Computed values

Mo5 Ti3(010) slab (No. 12), 9.0 Å thin film by r²SCAN+D3(BJ)-ATM -> specific surface energy 2.7 J/m^2
RbGdTe2O8 (C2/c) by r²SCAN -> absolute local spin moment on Gd including SOC 6.81 μ_B
Ca2Zn2O2SeTe (P3m1) by r²SCAN -> lowest Γ-point phonon frequency excluding acoustic modes (imaginary reported as negative) 48.55 cm⁻¹, mean κ_lat (T = 300 K) 4.279 W/mK, phonon thermal conductivity κ_ph in the plane normal to c at 300 K 5.131 W/mK, average κ_L at 300 K (isotopically pure) 4.372 W/mK
Co3Ni (Pmm2) by r²SCAN -> unscreened plasma frequency 6.69 eV, rms electron group velocity at E_F 4.75 ×10⁵ m/s, λ × ρ_0 7.15 ×10⁻¹⁶ Ω m², lowest Drude plasma frequency 6.36 eV, largest principal plasma frequency 7.11 eV, electrical resistivity times electron mean free path (ρ·λ) for transport along the best axis 6.08 ×10⁻¹⁶ Ω m²
Cu3ScS3 (R-3), at 300 K by r²SCAN -> phonon frequency below which 50% of the heat is carried for a grain size of 100 nm 47 cm⁻¹, phonon frequency below which 90% of the heat is carried for a grain size of 100 nm 97 cm⁻¹
Hf1 N1 Zr2 (No. 5), ε_[100] = -0.5%, uniaxial by GGA-PBEsol (remark: without LO-TO splitting) -> maximum zone-center phonon frequency (no LO-TO splitting) 524 cm⁻¹
Ag1 Br4 Cu1 Zn1 (No. 1), P1 configuration, 67% heteroatomic pairs by HSE -> theoretical band-gap energy 2.7 eV
Bi2 Sb1 Sr4 (No. 122) by r²SCAN+rVV10 -> electronic DOS at the Fermi energy 0.79 per eV per atom
Bi1 Mg5 (No. 59) by r²SCAN -> Bi 6s orbital occupancy per atom 1.9, bismuth 6s band centre (filled states only, Fermi level at zero) -11.49 eV, Bi 6p orbital occupancy per atom 4.6, bismuth 6p band centre (filled states only, Fermi level at zero) -3.32 eV
Mg1 Sc1 Zn10 (No. 47) by r²SCAN -> Im ε_inter at ħω = 3 eV 22, Im ε_inter at ħω = 5 eV 4.1
Cd2Fe3Si (R-3m), +1.6% biaxial strain in the (0001) plane by GGA-PBEsol -> total magnetic moment per atom 1.0 μ_B/atom
Ca1 In1 Li1 Sc1 (No. 216), constrained to the CaMgScIn lattice by SOGGA -> lowest Γ-point phonon frequency excluding acoustic modes (imaginary reported as negative) 127.4 cm⁻¹